Na₂NiPdF₈ (space group Cmmm, orthorhombic); HSE06 hybrid DFT; maximum absolute local magnetic moment on Ni (atomic-sphere integration) 1.72 μ_B
La₄In₃ (space group R3̄, rhombohedral), (112̄0)-oriented surface, 14.6 Å film; DFT (PBEsol); WF 2.8 eV
CdPt(PO₄)₂ (space group C2/m, monoclinic); r2SCAN meta-GGA; hole effective mass along the b axis 1.9 m0; hole effective mass at 3° from the a* axis 3.8 m0
SrPdSnSi₂ (space group I4mm, tetragonal); r2SCAN meta-GGA; mean Bader atomic volume of strontium 18.8 Å³; mean Bader atomic volume of palladium 22.7 Å³; mean Bader atomic volume of tin 25.9 Å³; mean Bader atomic volume of silicon 19.7 Å³
Sn₇Se₅Te₂ (space group R3̄m, rhombohedral), +6.75% shear strain between [11-20] and [0001]; DFT (PBEsol); lowest optical phonon frequency at Γ (imaginary shown as negative) -40.30 1/cm
C38H24Co2N6O10 (space group P-1); r2SCAN+rVV10; stiffness coefficient c11 19.1 GPa; stiffness coefficient c12 14.7 GPa; stiffness coefficient c13 28.2 GPa; stiffness coefficient c22 59.7 GPa; stiffness coefficient c23 38.4 GPa; stiffness coefficient c33 126 GPa
PtRh (space group R-3m); r2SCAN meta-GGA; resistivity ρ at 300 K 8 micro-ohm cm
sapphire (Al₂O₃), Y on the Al site paired with N on the O site; HSE06 hybrid DFT (remark: N_O–Y_Al(+4) may not be converged; the host may rearrange around N_O–Y_Al(+4); N_O(+4) may not be converged); binding energy for E_F at the VBM (positive = bound) 0.65 eV
Pm-3m ScPt(110) on Pm-3m Ca3PN(110); r2SCAN+rVV10 with HSE06 band edges (remark: this method failed a lab check: a barrier's change between two metals on one substrate); Schottky barrier Φ_n 0.69 eV; Schottky barrier Φ_p 0.92 eV
ZrNi₄Al₂ (space group P2₁/m, monoclinic); r2SCAN meta-GGA; Zr 4d orbital occupancy per atom 3.1; barycentre of the filled part of the Zr 4d band referenced to the Fermi energy -2.92 eV; Ni 3d orbital occupancy per atom 8.9; barycentre of the filled part of the Ni 3d band referenced to the Fermi energy -2.19 eV; Al 3p orbital occupancy per atom 2.5; barycentre of the filled part of the Al 3p band referenced to the Fermi energy -3.66 eV
CeY₂I₆ (space group C2/m, monoclinic); r2SCAN+rVV10; convex hull distance ΔE_hull 39 meV/atom; cohesive energy (E_coh) 3.89 eV/atom; mass per unit volume 5.30 g/cm^3; ΔE_f with SOC -1.448 eV/atom
glassy Sc₂O₃, C interstitial; HSE06 hybrid DFT (remark: this method failed its lab check; a learned potential made the glass; often metastable); site-to-site spread (1σ) of the (+1/0) transition level above the valence band maximum 0.21 eV
ZnSnP14 (space group Pnma); r2SCAN meta-GGA; average partial charge on zinc by Bader partitioning 0.69 e; average partial charge on tin by Bader partitioning 0.83 e; average partial charge on phosphorus by Bader partitioning -0.11 e
YAg₂Al₂ (space group I4/mmm, tetragonal); r2SCAN meta-GGA; enthalpy of formation -0.3 eV/atom
triclinic CaGe₂O₅, Li on the Ca site, in the growth that favours it most; r2SCAN with HSE06 band edges (remark: further charges may be stable); defect formation energy with E_F halfway between the VBM and CBM 0.70 eV
Cs₂RaZn₃F₁₂ (space group R3̄m, rhombohedral); r2SCAN meta-GGA; principal component of the electric field gradient at the cesium site -4.63 ×10²¹ V/m²; EFG asymmetry (Cs) 0.00; Cs NQCC (absolute value) 0.384 MHz; position of the highest-frequency peak in the cesium NQR spectrum 0.082 MHz; principal component of the electric field gradient at the radium site 9.29 ×10²¹ V/m²; EFG asymmetry (Ra) 0.00
ScRh2Ga (space group P4/mmm); r2SCAN meta-GGA; average partial charge on scandium by Bader partitioning 1.58 e; average partial charge on rhodium by Bader partitioning -0.94 e; average partial charge on gallium by Bader partitioning 0.30 e
Ba₂PaIrS₆ (space group Fm3̄m, cubic); r2SCAN meta-GGA; enthalpy of formation -1.8 eV/atom
Mg5Ga4Sn (space group P4/mmm); r2SCAN meta-GGA; calculated electronic band gap 0.0 eV
TaOF3 (space group P42/mnm); r2SCAN+rVV10 shifted to the HSE06 gap; ordinary-ray index of refraction at a wavelength of 589 nm 1.66; refractive index along the c axis at 589 nm 2.01
La₃Pt₇Ag₂ (space group R3̄m, rhombohedral); r2SCAN meta-GGA; interband imaginary permittivity ε″ at 3 eV 14; interband imaginary permittivity ε″ at 5 eV 8.3
Rb₂PbPdF₆ (space group Fm3̄m, cubic); r2SCAN meta-GGA; Neel temperature 61 K; molecular-field ordering temperature 84 K; Curie-Weiss temperature θ_CW -142 K; energy width of the spin-wave spectrum 29 meV
Rb₂GaBS₄ (space group Fddd, orthorhombic); r2SCAN+rVV10; convex hull distance ΔE_hull 63 meV/atom; cohesive energy (E_coh) 3.99 eV/atom; mass per unit volume 3.06 g/cm^3
La₃Au₃Zn₈ (space group C2/m, monoclinic); r2SCAN meta-GGA; mean Bader atomic volume of lanthanum 21.9 Å³; mean Bader atomic volume of gold 25.7 Å³; mean Bader atomic volume of zinc 16.6 Å³